## tetragonal ZrO$_2$(001)/hexagonal Ru(10$\bar{1}$1)
r2SCAN+rVV10 results
remark: this method missed its lab check
film electronic permittivity (out-of-plane): 4.69

## cubic BN(110)/tetragonal RuO$_2$(100)
r2SCAN+rVV10 results
remark: this method missed its lab check
film electronic permittivity (out-of-plane): 4.50